First-principles data

compound  symmetry  method  remark  result
pyrite-type MnTe₂  -  HSEsol  in its own antiferromagnetic order  magnetic moment 0.00 μB/formula unit
Zr₃Cr₂C₂N₃  I4mm  PBEsol  another spin order may be lower  net magnetic moment 4.88 μB/formula unit
MnNi₂Bi  P3̄m1  r2SCAN+rVV10  -  total spin moment per formula unit 4.79 μB
Ba3Sn4Ge2  P-3m1  r2SCAN  -  M_tot per f.u. 0.00 Bohr magnetons
WHBr₆  P1̄  r2SCAN+U+rVV10  -  magnetic moment 0.00 μB per formula unit
Fe₅Co₂Pt₂Ni  P4mm  HSE06  another spin order may be lower  magnetic moment per formula unit 21.62 μB
Tl₂CeP₂S₇  P2₁/c  PBEsol  -  magnetic moment per formula unit 1.00 μB
NiVO4  Imma  r2SCAN+U  -  magnetic moment 0.00 μB/formula unit